Calculated properties

CuNi in P4/nmm
functional: PBEsol
magnetic moment per formula unit: 0.43 μB